First-principles data

When BaGaNbO5 [C2/c] is calculated with GGA-PBEsol, the mh* (harmonic average over directions) is 2.828 m₀, the GH is 29.68 GPa, the Young's modulus (Voigt–Reuss–Hill average) is 82.08 GPa, the max. Γ phonon freq. (computed cell) is 857.0 cm⁻¹, the Poisson's ratio from the Hill-averaged bulk and shear moduli is 0.383 and the longitudinal wave velocity of the polycrystalline aggregate is 5.333 km s⁻¹.

We ran GGA-PBEsol on BeCdSnO₄ [P4̄2₁m] and found that its mh* (harmonic average over directions) is 0.524 m₀ and its relative energy vs. I4̄ ordering is 123.6 meV/atom.

Measurements on unstrained ZnTe (F-43m) find a hole mass of 0.65 m_e (298 K). When hexagonal ZnTe [P6₃mc] (under biaxial strain of -1.5% in the (112̄0) plane) is calculated with PBEsol+D3, the mh* (harmonic average over directions) is 0.223 m₀, the E_strained − E_unstrained is 3.435 meV/atom and the ⟨σ∥⟩ (tension positive) is -1.287 GPa.

When Ca₃SSe₂ [Immm] is calculated with r²SCAN, the mh* (harmonic average over directions) is 0.493 m₀.

We ran r²SCAN on LiKMoO₄ [I4̄] (remark: doubtful) and found that its mh* (harmonic average over directions) is 5.483 m₀.

When Ga₂AlB₂N₅ [R3m] is calculated with GGA-PBEsol, the mh* (harmonic average over directions) is 0.705 m₀ and the median photon energy hν for optical transitions is 8.847 eV.

When Na2BiFeO4 [P2/m] is calculated with GGA-PBEsol (remark: doubtful), the mh* (harmonic average over directions) is 0.724 m₀.

We ran rVV10 on YHCl2 [P63/mmc] (+1% uniaxial strain along [1-100]) and found that its mh* (harmonic average over directions) is 1.535 m₀, its E_strained − E_unstrained is 0.610 meV/atom and its uniaxial stress σ (positive in tension) is 0.987 GPa.

We ran HSE on ordered Mg₀.₅Hg₀.₂₅Zn₀.₂₅Se₀.₇₅S₀.₂₅ [Cm] and found that its mh* (harmonic average over directions) is 0.396 m₀ and its mixing energy relative to Mg₂HgZnSe₄ and Mg₂HgZnS₄ in the I4̄2m structure is 3.441 meV/atom.

When Sr4TeSe3 [Imma] is calculated with DFT-LDA, the mh* (harmonic average over directions) is 0.384 m₀.

We ran r²SCAN on ordered Mg₀.₅Hg₀.₅GeP₂ [I4̄] and found that its mh* (harmonic average over directions) is 0.270 m₀ and its max. Γ phonon freq. (computed cell) is 386.4 cm⁻¹.

When Rb₂LiAuH₆ [I4/mmm] (+0.5% uniaxial deformation along [100]) is calculated with GGA-PBEsol (remark: doubtful), the mh* (harmonic average over directions) is 0.765 m₀.